1. ScCuIn2 (space group I4/mmm): r²SCAN Sc 3d orbital occupancy per atom 2.0, centroid of the occupied Sc 3d PDOS (EF = 0) -1.92 eV, Cu 3d orbital occupancy per atom 9.7, centroid of the occupied Cu 3d PDOS (EF = 0) -3.39 eV, In 5s orbital occupancy per atom 1.2, centroid of the occupied In 5s PDOS (EF = 0) -5.86 eV
2. tetragonal ScAuP2 (space group P4/nmm, tetragonal): r²SCAN 3d-projected local density of states at the Fermi level per eV per scandium atom 0.22, 5d-projected local density of states at the Fermi level per eV per gold atom 0.097, 3p-projected local density of states at the Fermi level per eV per phosphorus atom 0.40
3. SrLa2Mg (space group Immm): r²SCAN unscreened intraband plasma energy 2.84 eV, lowest unscreened intraband plasma energy over electric-field directions 2.44 eV, lowest bulk plasmon energy 9.86 eV, −ε1/ε2 at 633 nm 0.62, solar absorptance of an opaque sample 36 %, T_vis of a 10 nm film 30 %
4. B2O3-II, Be at the B position: DD-RSH-CAM (−1/0) charge transition level above the VBM 3.35 eV, (−1/0) charge transition level below the CBM 9.61 eV
5. orthorhombic Ca2NiP (space group Amm2, orthorhombic): r²SCAN total magnetic moment per atom 0.07 μB per atom
6. cubic U3Si: r²SCAN absorptive part of the interband relative permittivity at 0.5 eV 136, absorptive part of the interband relative permittivity at 0.75 eV 84, absorptive part of the interband relative permittivity at 1 eV 79, absorptive part of the interband relative permittivity at 1.25 eV 71, absorptive part of the interband relative permittivity at 1.5 eV 51, absorptive part of the interband relative permittivity at 2 eV 32
7. SrBi2O4 (space group R-3m): G0W0+BSE binding energy Eb of the lowest-energy direct exciton 0.662 eV, energy of the lowest optically active exciton 3.307 eV, n_BSE(589 nm) 2.385
8. Ni4GeSi (space group P4/mmm): r²SCAN atomic volume 12.7 Å³/atom
9. monoclinic MgIn2Te2Se2 (space group C2, monoclinic), electrons: HSE06 with spin–orbit coupling maximum power factor per unit relaxation time (PF/τ) for Seebeck magnitudes ≥ 100 μV/K at 300 K 1.7 ×10¹⁰ W/(m K² s), maximum power factor per unit relaxation time (PF/τ) for Seebeck magnitudes ≥ 100 μV/K at 600 K 5.0 ×10¹⁰ W/(m K² s), maximum power factor per unit relaxation time (PF/τ) for Seebeck magnitudes ≥ 100 μV/K at 900 K 21 ×10¹⁰ W/(m K² s)
10. rhombohedral Ca2Rh3Cd (space group R-3m, rhombohedral): r²SCAN lowest q = 0 optical phonon frequency ν_opt (minus sign if imaginary) 64.43 cm^-1
11. monoclinic Ni2VO3(PO4) (space group Cm, monoclinic), T = 300 K: r2SCAN+U lattice thermal conductivity along the a axis 3.3 W/(m K), lattice thermal conductivity along the b axis 3.5 W/(m K), lattice thermal conductivity along [001] 3.8 W/(m K)
12. monoclinic K(H2SO4)(HSO4) (space group P2_1/c, monoclinic), (010) slab, O termination above a half-occupied layer of S2O4, H, H, O and HO: r²SCAN E − E_VBM of occupied surface states 0.32 eV, azimuthally averaged tensile surface stress 0.2 N/m
13. hexagonal LaRh6GeSb3 (space group P-6m2, hexagonal): r²SCAN Sb 5p orbital occupancy per atom 3.2, centroid of the occupied Sb 5p PDOS (EF = 0) -4.44 eV
14. monoclinic BaTeF (space group C2/m, monoclinic): r2SCAN+rVV10 energy separation between the two highest valence bands 0.32 eV
15. rhombohedral CuInGe2O6 (space group R3, rhombohedral): r²SCAN formation energy per atom -1.60 eV/atom
16. tetragonal TiMoCu (space group P4/nmm, tetragonal): r²SCAN formation energy per atom -0.17 eV/atom